DFT results

According to r2SCAN+U, TlNb3VCl11 (space group Pnma, #62) has an energy above the convex hull of 0.0 meV atom⁻¹, a density of 3.97 g/cm³ and a formation enthalpy with spin-orbit coupling of -1.526 eV per atom.